First-principles data

monoclinic Sr2N2F (#15) by HSE06 hybrid DFT => ion-clamped dielectric constant 5.88, optical index n 2.42, n_max − n_min 0.878, sub-gap reflectivity R 0.173, electronic polarisability 13.3 Å³ per formula unit
orthorhombic MgCd2Se2S (#36) by HSE06 hybrid DFT => ion-clamped dielectric constant 5.07, optical index n 2.25, n_max − n_min 0.018, sub-gap reflectivity R 0.148, electronic polarisability 21.7 Å³ per formula unit
hexagonal digallium trisulfide by HSE06 hybrid DFT => ion-clamped dielectric constant 5.23, optical index n 2.29, n_max − n_min 0.033, sub-gap reflectivity R 0.153, electronic polarisability 15.3 Å³ per formula unit; vs experiment: Ga2S3 (β, monoclinic, Cc): size of the birefringence = 0.0239 (single crystal); Ga2S3 (γ, F-43m): electronic permittivity = 5.8 (298 K, infrared reflectivity)
rhombohedral Sn3WO6 (#148) by r2SCAN meta-GGA => ion-clamped dielectric constant 9.63, frequency of the lowest-lying optical mode -113 cm-1, highest zone-centre phonon wavenumber with the longitudinal-optical (LO) correction 748 cm-1
PuPO4 (P21/c) by HSE06 hybrid DFT => ion-clamped dielectric constant 3.48, optical index n 1.86, n_max − n_min 0.053, sub-gap reflectivity R 0.091, electronic polarisability 7.98 Å³ per formula unit
monoclinic BaLaAgTe3 (#11) by HSE06 hybrid DFT => ion-clamped dielectric constant 6.84, optical index n 2.61, n_max − n_min 0.162, sub-gap reflectivity R 0.200, electronic polarisability 33.7 Å³ per formula unit
orthorhombic barium metaborate (#60) by HSE06 hybrid DFT => ion-clamped dielectric constant 2.59, optical index n 1.61, n_max − n_min 0.140, sub-gap reflectivity R 0.054, electronic polarisability 8.16 Å³ per formula unit; vs experiment: BaB2O4 (beta, R3c): size of the birefringence = 0.118; BaB2O4 (β, R3c): refractive index = 1.66 (single crystal)
tetragonal KNaNdNbO5 (#129) by HSE06 hybrid DFT => ion-clamped dielectric constant 3.20, optical index n 1.79, n_max − n_min 0.048, sub-gap reflectivity R 0.080, electronic polarisability 13.7 Å³ per formula unit
orthorhombic SrCuO2 by HSE06 hybrid DFT => ion-clamped dielectric constant 4.15, optical index n 2.04, n_max − n_min 0.456, sub-gap reflectivity R 0.117, electronic polarisability 6.97 Å³ per formula unit